Computed values

At the DFT-LDA level, Pb3 Se1 Sn1 Te3 [P4/mmm, #123] ((001) plane strained biaxially by +3%, remaining dimensions unchanged) shows a frequency of the lowest Γ-point optical mode (negative values denote imaginary frequencies) of -55.85 cm-1. At the r²SCAN+U level, Bi1 Ni2 O6 Sc1 [Pmc2_1, #26] shows an incompressibility of 170 GPa. At the r²SCAN level, Ir1 Ta2 Ti1 [P4_2/mmc, #131] shows a N_3d(EF) of Ti in states/(eV·Ti atom) of 0.62, a N_5d(EF) of Ta in states/(eV·Ta atom) of 0.51 and a N_5d(EF) of Ir in states/(eV·Ir atom) of 0.30. According to r²SCAN, Pd14InSb [P4/mmm] has a N_4d(EF) of Pd in states/(eV·Pd atom) of 0.89, a N_5s(EF) of In in states/(eV·In atom) of 0.046, a N_5p(EF) of In in states/(eV·In atom) of 0.18, a N_5s(EF) of Sb in states/(eV·Sb atom) of 0.12 and a N_5p(EF) of Sb in states/(eV·Sb atom) of 0.31. According to HSE, a (0001) slab of F6 Ir1 Zn1 [R-3, #148] (outermost layer Zn, subsurface 3 F, from the bulk band edges) has a surface ionisation energy of 9.8 eV. At the r²SCAN level, Fe1 Sn3 Ti5 [Pbcm, #57] shows a N(EF) including spin-orbit coupling of 0.64 per eV per atom. At the HSE level, Nb on Zr's site in Zr2ON2 [P1] (site 1a at 0.0 0.49 0.51) (remark: further charges may be stable) shows a (+/0) charge transition level above the VBM of 2.59 eV and a (+/0) charge transition level below the CBM of 0.06 eV. According to EAM (force field), Al1 Cu1 W1 [Imma, #74] has an incompressibility of 171 GPa. At the r²SCAN level, Co1 Cr1 Rh2 [I4/mmm, #139] shows an incompressibility of 193 GPa. According to GGA-PBEsol, Cu1 Mg2 Sc2 [I4/mmm, #139] (uniaxial strain ∥ [100]: -1.5%) has a frequency of the lowest Γ-point optical mode (negative values denote imaginary frequencies) of 124.8 cm-1. At the r²SCAN level, Pd5In [Cmmm] shows a shear modulus of 47.6 GPa, a tensile modulus of 131 GPa, a Poisson ratio of 0.37, a mass per unit volume of 11.5 g/cm^3, an inverse volume compressibility of 169 GPa and a universal anisotropy of 1.7. According to r²SCAN, Na2 O7 Si2 Zn2 [Ama2, #40] (remark: signs depend on the cell's orientation) has an e15 coefficient of -0.01 C m⁻², an e24 coefficient of 0.49 C m⁻², an e31 coefficient of 0.11 C m⁻², an e32 coefficient of 0.14 C m⁻² and an e33 coefficient of -0.55 C m⁻².